- Ag2MgGeTe4 (space group I-4), temperature: 900, bands: hse06, carriers: electrons, doping: 19: strained cells' stresses (r2SCAN+rVV10) input longitudinal modulus for the AMSET calculation 62 GPa
- α-cesium monoantimonide (space group P2₁2₁2₁, #19): strained cells' stresses (r2SCAN) input longitudinal modulus for the AMSET calculation 18 GPa